Computed values

According to r2SCAN meta-GGA, monoclinic Ca2Bi2SbPO8 (Cm) has a volume of the conventional unit cell of 480.8 Å³ and a number of atoms in the cell of 28.

According to r²SCAN+rVV10, hexagonal BaAlSn (P-6m2) has a volume of the conventional unit cell (3 atoms) of 96.21 Å³.